Calculated properties

crystal, symmetry, system, functional, remark, highest optical phonon frequency at Γ [cm⁻¹]
B3N2P, I-4m2, at 12 GPa, GFN1-xTB (tight binding), without LO-TO splitting, 1029
MoW3Se2Te6, "P3m1, no. 156", "+2.4% uniaxial strain along [1-100], other dimensions held", rVV10, without LO-TO splitting, 273
Ag2BaSiSe2S2, "C2, no. 5", -, r2SCAN+rVV10, without LO-TO splitting, 518
C3H6N6O5, "P21/c, no. 14", at 6 GPa, r2SCAN+D3(BJ), without LO-TO splitting, 3610
Cu5AgNi, "I4mm, no. 107", -, SevenNet-0 (machine-learned potential), without LO-TO splitting, 252
Ba2ScRuO6, Fm-3m, -, MACE-MPA-0 (machine-learned potential), not the ground state; without LO-TO splitting, 718
Si2ON2, Cmc21, -, HSE06 hybrid DFT, without LO-TO splitting, 1089
SrCdSSe, R3m, -, GGA-PBEsol, without LO-TO splitting, 217
NbRbB2O6, "Pmn21, no. 31", -, r2SCAN meta-GGA, without LO-TO splitting, 1516
NiFeCo2Zr2, "C2/m, no. 12", -, r2SCAN meta-GGA, without LO-TO splitting, 312
Ba7Zr(BO3)6, R-3, -, r2SCAN meta-GGA, without LO-TO splitting, 1320
RbCdLaF6, P312, -, SevenNet-0 (machine-learned potential), without LO-TO splitting, 387
SnHfS4, "C2/m, no. 12", -, rVV10, without LO-TO splitting, 318
Ir4P4TeSe3, "R3, no. 146", -, PET-OMAD-S (machine-learned potential), without LO-TO splitting, 405
C2H8B2F6LiNO, "Cmcm, no. 63", -, r2SCAN+rVV10, without LO-TO splitting, 3711
GaCd2LiS4, "I-42m, no. 121", +3% biaxial strain in the (001) plane, r2SCAN meta-GGA, without LO-TO splitting, 338